Simulation summary

crystal & symmetry & theory & remark & result & measured \\
\hline
MgO$_{2}$Sr & Cmcm, #63 & HSE06+BSE & - & binding energy of the lowest direct exciton 0.632 eV; energy of the lowest bright exciton 4.554 eV; refractive index at 589 nm with excitons 1.906 & - \\
Br$_{6}$NaRbTi & P312, #149 & r²SCAN+rVV10 & - & mean electron mass 9.50 m_e & - \\
PdTaF6 & I4/mmm & hybrid DFT (HSE06) & - & theoretical band gap 3.0 eV & - \\
HfV$_{5}$W$_{2}$ & I4/mmm, #139 & HISS & - & density of states within about 0.2 eV of the Fermi level 0.988 states/eV per atom & - \\
Mg$_{2}$Sn$_{2}$SrZn$_{2}$ & R$\bar{3}$m, #166 & DFT (r2SCAN) & - & elastic constant (C11) 78.4 GPa; elastic constant (C12) 35.0 GPa; elastic constant (C13) 22.5 GPa; elastic constant (C33) 76.9 GPa; elastic constant (C44) 29.8 GPa; elastic constant (C14) 13.2 GPa & - \\
AgAsGa$_{2}$Se$_{2}$ & I$\bar{4}$m2, #119 & r²SCAN + spin-orbit coupling & The undoped crystal's own electrons and holes change the coefficient by 10 μV/K or more up to 10¹⁹ per cm³ at 600 K and up to 10¹⁹ at 900 K, and the second set's often at heavier doping and lower temperature too. Those values, of which some even have their sign reversed, hang on the gap, and on giving electrons and holes the same relaxation time. r2SCAN usually makes a gap too narrow. HSE06 gives these bands a gap of 0.84 eV & undoped Seebeck coefficient (a, 300 K) -461 μV/K; undoped Seebeck coefficient (a, 600 K) -234 μV/K; undoped Seebeck coefficient (a, 900 K) -153 μV/K; undoped Seebeck coefficient (c, 300 K) -412 μV/K; undoped Seebeck coefficient (c, 600 K) -216 μV/K; undoped Seebeck coefficient (c, 900 K) -167 μV/K & - \\
PbZn3SeTe3 & Amm2 & hybrid DFT (HSE06) & - & theoretical band gap 1.7 eV & - \\
zinc-blende GaSb & F-43m & DFT (r2SCAN) & - & energy of formation -0.2 eV/atom & formation enthalpy = -41.8 kJ/mol (298 K) \\